* LaPd2Zn (Pnma): r²SCAN calculated electronic band gap 0.00 eV
* stillwellite-type SrBAsO5: GW (G0W0@r²SCAN) calculated electronic band gap 7.03 eV